With DFT (PBEsol), we obtain for Ge3Sn2SiN8 in Pm a unit cell volume of 185.0 Å³, a number of formula units Z of 1 and a volume per atom of 13.21 Å³. With BLYP, we obtain for sulvanite Cu3VS4 in P-43m a unit cell volume (Z = 1) of 173.8 Å³ and a volume per atom of 21.73 Å³. With r2SCAN+SOC, we obtain for MgCuGa in P-62m a unit cell volume (9 atoms) of 143.4 Å³. Calculations on indium aluminum nitride (InAlN2) in R-3m with PET-OMat-S (machine-learned potential) yield a unit cell volume (hexagonal axes) of 128.4 Å³, a number of atoms in the cell of 12 and a volume per atom of 10.70 Å³. With hybrid DFT (HSE06), we obtain for CuAgZnSiS2Te2 in C2 a unit cell volume (16 atoms) of 381.2 Å³. With DFT (r2SCAN), we obtain for SnSi3Ge4C8 in Fmm2 a unit cell volume of 751.2 Å³, a number of formula units Z of 4 and a volume per atom of 11.74 Å³. Calculations on the Zr-Pb compound Zr5Pb3 in P63/mcm with vdW-DF2 yield a unit cell volume of 408.6 Å³ and a number of formula units Z of 2. Calculations on actinium molybdenum technetium germanide (AcMo2Tc2Ge2) in Cmmm with DFT (PBE) yield a unit cell volume (Z = 2) of 272.0 Å³. With DFT (r2SCAN), we obtain for Ba6Sr4V6O25 in P3 a unit cell volume of 688.8 Å³, a number of atoms in the cell of 41 and a volume per atom of 16.80 Å³. With MACE-MPA-0 (machine-learned potential), we obtain for the Fe-Co compound Fe3Co in Immm a unit cell volume of 94.20 Å³ and a number of atoms in the cell of 8. With DFT (r2SCAN), we obtain for cadmium zinc palladium fluoride (CdZnPdF6) in P-31c a unit cell volume of 241.2 Å³ and a number of formula units Z of 2. Calculations on cubic zirconium(IV) carbide with optB86b-vdW yield a unit cell volume (Z = 4) of 103.5 Å³ and a volume per atom of 12.94 Å³.